Simulation summary

Calculations on PbSi4CGe4 (R3m) with PBE+rVV10L yield a volume of the conventional unit cell (hexagonal axes) of 632.6 Å³ and a number of formula units Z of 3.

With PET-OMat-S (machine-learned potential), we obtain for Al3Ga2As4Sb (R3m) a volume of the conventional unit cell (hexagonal axes) of 744.7 Å³ and a number of formula units Z of 3.

Calculations on TiY4N5 (I4/mmm) with r2SCAN yield a volume of the conventional unit cell of 273.0 Å³ and a number of atoms in the cell of 20.

With HSE06, we obtain for InNi4Lu (F-43m) a volume of the conventional unit cell (Z = 4) of 334.6 Å³.

Calculations on Li3SiC2 (Imm2) with PBE yield a volume of the conventional unit cell (Z = 4) of 365.1 Å³.

Calculations on AlBN2 (P3m1) with PBEsol yield a volume of the conventional unit cell (Z = 1) of 32.96 Å³.

Calculations on Ca6Ge2O (Fm-3m) with SevenNet-l3i5 (machine-learned potential) yield a volume of the conventional unit cell (36 atoms) of 896.5 Å³.

Calculations on Ca3PN3 (P4/mmm) with MS0 yield a volume of the conventional unit cell of 108.8 Å³ and a number of atoms in the cell of 7.

With vdW-DF-cx, we obtain for Ca2AlNbO6 (Fm-3m) a volume of the conventional unit cell (40 atoms) of 454.6 Å³ and a volume per atom of 11.36 Å³.

Calculations on CoRhYP2 (I-4m2) with PBEsol (remark: not the ground state) yield a volume of the conventional unit cell of 142.9 Å³ and a number of atoms in the cell of 10.

With r2SCAN, we obtain for Al2CaSrO5 (Cm) a volume of the conventional unit cell (Z = 4) of 429.2 Å³.

Calculations on FeCrO5H (P-1) with r2SCAN+U yield a volume of the conventional unit cell (Z = 2) of 186.4 Å³ and a volume per atom of 11.65 Å³.

Calculations on GaNi2Pu (P6_3/mmc) with r2SCAN yield a volume of the conventional unit cell (8 atoms) of 132.1 Å³ and a volume per atom of 16.51 Å³.

Calculations on IrRuO4 (I4_1md) with r2SCAN yield a volume of the conventional unit cell (Z = 4) of 252.0 Å³.

With r2SCAN+rVV10, we obtain for NaRb5O2Se (P4/mmm) a volume of the conventional unit cell (Z = 1) of 297.8 Å³.

With r2SCAN, we obtain for Ir2ZrSi2 (P4/nmm) a volume of the conventional unit cell (Z = 2) of 157.2 Å³.

With PBEsol, we obtain for Pt2GeSi (Cm) a volume of the conventional unit cell of 133.2 Å³ and a number of atoms in the cell of 8.

Calculations on SnRh3 (Pm-3m) with HSE06 yield a volume of the conventional unit cell (4 atoms) of 59.62 Å³.

Calculations on TlNaO (P6_3mc) with r2SCAN yield a volume of the conventional unit cell of 120.2 Å³ and a number of formula units Z of 2.

With PBEsol, we obtain for Ti2ZrHfO8 (P2) a volume of the conventional unit cell of 124.3 Å³ and a number of formula units Z of 1.

With PBEsol, we obtain for AlCo2Si (P4/mmm) a volume of the conventional unit cell of 43.09 Å³ and a number of formula units Z of 1.

Calculations on C10H8As3O6V (C2) with rVV10 yield a volume of the conventional unit cell of 728.0 Å³ and a number of formula units Z of 2.

Calculations on CaC2-III with PET-MAD-S 1.6+D3(BJ) (machine-learned potential) yield a volume of the conventional unit cell of 194.4 Å³ and a number of atoms in the cell of 12.

With HSE06, we obtain for Zn3HgBe2O6 (P3m1) a volume of the conventional unit cell of 130.8 Å³ and a number of formula units Z of 1.